Calculated properties

formula, symmetry, system, theory, "percentage of n-type resistivity due to acoustic-phonon scattering, rounded to the nearest 5% [%]", n-type density-of-states effective mass from HSE06 bands [m_0]
Ag2BeSnS4, I-4, carriers: electrons, "PBEsol, with HSE06's band energies", 5, 0.23